First-principles data

Calculations on monoclinic Ag3TaF8 [C2/c] with r²SCAN yield a C44 of 8.3 GPa, a C55 of 17.2 GPa, a C66 of 3.7 GPa, a C15 of 7.1 GPa, a C25 of 10.6 GPa and a C35 of 11.2 GPa.
With r²SCAN, we obtain for tetragonal ZrTaAg [P4/nmm] a C11 of 189 GPa, a C12 of 108 GPa, a C13 of 113 GPa, a C33 of 176 GPa, a C44 of 67.2 GPa and a C66 of 62.9 GPa.
With r2SCAN+rVV10, we obtain for Mn2TiSe6 [C2/m] a C44 of 27.9 GPa, a C55 of 26.7 GPa, a C66 of 20.6 GPa, a C15 of 10.2 GPa, a C25 of 3.5 GPa and a C35 of 21.3 GPa.
With r²SCAN, we obtain for cryolite-type Na3GaF6 a C11 of 89.8 GPa, a C12 of 41.9 GPa, a C13 of 29.9 GPa, a C22 of 109 GPa, a C23 of 32.1 GPa and a C33 of 93.5 GPa.